MoPd3 [P6_3/mmc] by r²SCAN => volume of the conventional unit cell 118.9 Å³, number of formula units Z 2
phase III nitrate of potash by CHGNet 0.3.0 (machine-learned potential) => volume of the conventional unit cell (hexagonal axes, 15 atoms) 248.8 Å³, volume per atom 16.59 Å³
CaCuOTe [Pmmm] by PBEsol => volume of the conventional unit cell (4 atoms) 88.62 Å³
BiLi2Na [R3m] by LDA => volume of the conventional unit cell (hexagonal axes, Z = 3) 288.8 Å³
Al3Ga2InSb6 [P3m1] by MACE-MPA-0 (machine-learned potential) => volume of the conventional unit cell (12 atoms) 369.9 Å³
C4CrNbTa2V2 [Pm] by AM05 => volume of the conventional unit cell 111.3 Å³, number of formula units Z 1
CuFe3Na2O8 [C2/m] by r²SCAN => volume of the conventional unit cell 319.2 Å³, number of formula units Z 2, volume per atom 11.40 Å³
HfTi2CN [Imm2] by r2SCAN+SOC => volume of the conventional unit cell 127.3 Å³, number of formula units Z 2, volume per atom 12.73 Å³
AlGeP [Cm] by PBEsol => volume of the conventional unit cell 255.5 Å³, number of formula units Z 4, volume per atom 21.29 Å³
Al5AsSb4 [R3m] by GAM => volume of the conventional unit cell (hexagonal axes) 884.8 Å³, number of formula units Z 3, volume per atom 29.49 Å³
LiTmO2 (lithium thulium oxide) [I4_1/amd] by r²SCAN => volume of the conventional unit cell (16 atoms) 192.2 Å³, volume per atom 12.01 Å³
Cu2Si2Y [I4/mmm] by PBEsol => volume of the conventional unit cell 152.5 Å³, number of atoms in the cell 10